Crystal & Symmetry & System & Functional & Remark & Energy of formation [eV] \\
\hline
Pt$_{3}$Zr$_{2}$Se$_{10}$ & P-3m1 & neutral antisite selenium on the platinum sublattice (SePt) (site 2 of 2), 45 atoms per supercell, pure elements as reference & r2SCAN+D3(BJ) & - & 2.0 \\
Rh$_{4}$FeCoS$_{8}$ & F-43m & neutral cobalt vacancy (VCo), cobalt-rich environment & DFT-r2SCAN & - & 1.2 \\
Ti5Ga2C3 & R-3m & neutral Ga-on-C antisite (site 2 of 2), 40-atom cell, from the pure elements & DFT-PBEsol & - & 5.0 \\
ordered Ta$_{0.5}$Nb$_{1.5}$O$_{5}$ & P1 & neutral antisite tantalum on the niobium sublattice (TaNb) (site 3 of 3), 28 atoms per supercell, pure elements as reference & WC & doubtful: it includes the strain energy of another functional's geometry & -0.7 \\
PtSnS$_{2}$Te$_{2}$ & Pm & neutral tellurium interstitial (Te$_\text{i}$), 24 atoms per supercell, pure elements as reference & optB86b-vdW & doubtful: it includes the strain energy of another functional's geometry & 1.8 \\
GaCuCa$_{4}$ & I422 & neutral copper vacancy (VCu), 24 atoms per supercell, pure elements as reference & DFT-PBEsol & - & 0.2 \\
AlFeCa$_{2}$PO$_{3}$ & P4/nmm & neutral iron vacancy (VFe), iron-rich environment & DFT-r2SCAN & - & 1.1 \\
chalcopyrite ZnSiAs2 & I-42d & neutral Zn vacancy, Zn-rich & DFT-r2SCAN & - & 2.5 \\